With r2SCAN, we obtain for rhombohedral Ga7NP3As3 [R3m, No. 160] a unit cell volume (hexagonal axes, Z = 3) of 839.9 Å³.
With B3LYP, we obtain for triclinic Sr13YCu27PdO28 [P1, No. 1] a unit cell volume of 1102 Å³ and a number of formula units Z of 1.
Calculations on cubic Li4CrO5 [F-43m, No. 216] with r2SCAN+U yield a unit cell volume of 514.8 Å³ and a number of formula units Z of 4.
Calculations on ScAsO3 [R3c] with r2SCAN yield a unit cell volume (hexagonal axes, 30 atoms) of 374.4 Å³.
With r2SCAN+rVV10, we obtain for tetragonal Hg4BeSe5 [I-4, No. 82] a unit cell volume (Z = 2) of 519.2 Å³ and a volume per atom of 25.96 Å³.
With PET-MAD-S 1.6 (machine-learned potential), we obtain for ZnPb4SSe4 [Imm2] a unit cell volume of 535.2 Å³ and a number of formula units Z of 2.
Calculations on URhIn [P-62m] with PBEsol yield a unit cell volume (Z = 3) of 180.4 Å³.
With PBE, we obtain for tetragonal CSi3 [P-4m2, No. 115] a unit cell volume of 59.78 Å³ and a number of atoms in the cell of 4.
With LDA, we obtain for tetragonal AgCu2Ga [P4/mmm, No. 123] a unit cell volume of 52.51 Å³ and a number of formula units Z of 1.
With r2SCAN, we obtain for trigonal CdSnCl6 [P312, No. 149] a unit cell volume of 197.0 Å³ and a number of atoms in the cell of 8.
Calculations on tetragonal HgZn2Sn3P6 [P-4m2, No. 115] with PET-MAD-S 1.6 (machine-learned potential) yield a unit cell volume of 283.0 Å³ and a number of formula units Z of 1.
With r2SCAN+rVV10, we obtain for orthorhombic Ni2AuIn3 [Cmmm, No. 65] a unit cell volume (Z = 2) of 221.3 Å³.